Calculated properties

rhombohedral SrLaSn6 (space group R-3m, #166) was studied in r²SCAN, where its L* equals 87, its a* coordinate in CIELAB color space equals 0.00, its b* coordinate in CIELAB colour space equals 3 and its CIELAB chroma equals 3.
tetragonal SrSnO (space group P4/nmm, #129) was studied in r²SCAN, where its magnetic moment equals 0.00 μB/atom.
Within LDA, a (001)-oriented surface of tetragonal ZrVGe (space group I4/mmm, #139) (7.2 Å film) is found to have a calculated band gap of 0.00 eV.
Within r²SCAN, hexagonal Y3Ir2PtSn3 (space group P-62m, #189) is found to have an EFG V_zz (Y) of 4.18 ×10²¹ V/m², a η_Q(Y) of 0.59, an EFG V_zz (Sn) of -10.4 ×10²¹ V/m² and a η_Q(Sn) of 0.12.